Computed values

## (001) intermetallic Nb2RuPdSn2 surface (No. 122), outermost layer RuPd, subsurface Nb2Sn2, from the bulk band edges
HSE06 results
surface ionization potential (IP): 4.51 eV